DFT results

Mg2SeS (R-3m)
functional: r²SCAN+rVV10
theoretical smallest direct band-gap energy Eg,dir: 3.49 eV

Be2PN3 (Cmc21)
functional: HSE06
theoretical smallest direct band-gap energy Eg,dir: 6.47 eV

AcHfIrO6 (P312)
functional: HSE06
theoretical smallest direct band-gap energy Eg,dir: 1.67 eV

Ba3La4O9 (R3)
functional: HSE06
theoretical smallest direct band-gap energy Eg,dir: 4.38 eV

YPTeS3 (P-1)
functional: HSE06
theoretical smallest direct band-gap energy Eg,dir: 1.68 eV
theoretical band gap with SOC: 1.55 eV
theoretical direct gap Eg,dir with spin-orbit coupling included: 1.67 eV

FeO6TaTi (Ima2)
functional: r²SCAN+U
theoretical smallest direct band-gap energy Eg,dir: 1.90 eV

Li3Ca2IrO6 (C2/m)
functional: HSE06
theoretical smallest direct band-gap energy Eg,dir: 1.82 eV

C6H4Cl2MnN2 (P21/c)
functional: r²SCAN+rVV10
theoretical smallest direct band-gap energy Eg,dir: 2.07 eV